Simulation summary

HSE06 with spin–orbit coupling gives monoclinic TiS₃ (titanium sulfide) in P2₁/m an intrinsic Seebeck coefficient at 600 K of 84 μV/K and an intrinsic Seebeck coefficient at 900 K of 59 μV/K.
r2SCAN with spin–orbit coupling predicts that monoclinic CuHgInTe₃ (copper mercury indium telluride) in Cm (remark: The undoped crystal's own electrons and holes change the coefficient by 10 μV/K or more up to 10¹⁹ per cm³ at 300 K, up to 10¹⁹ at 600 K and up to 10²⁰ at 900 K, and the second set's often at heavier doping and lower temperature too. Those values, of which some even have their sign reversed, hang on the gap, and on giving electrons and holes the same relaxation time. r2SCAN usually makes a gap too narrow. HSE06 gives these bands a gap of 0.34 eV) has an intrinsic Seebeck coefficient at 300 K of -73 μV/K, an intrinsic Seebeck coefficient at 600 K of -64 μV/K and an intrinsic Seebeck coefficient at 900 K of -75 μV/K.
r2SCAN with spin–orbit coupling gives orthorhombic SrLaAgSe₂S in Cmcm an intrinsic Seebeck coefficient along the a axis at 900 K of -428 μV/K, an intrinsic b-axis thermopower at 900 K of -91 μV/K and a thermopower S (undoped, c direction, 900 K) of -507 μV/K.
HSE06 with spin–orbit coupling gives hexagonal SrCuAs (strontium copper arsenide) in P6₃/mmc an intrinsic Seebeck coefficient at 300 K of 420 μV/K, an intrinsic Seebeck coefficient at 600 K of 198 μV/K and an intrinsic Seebeck coefficient at 900 K of 140 μV/K.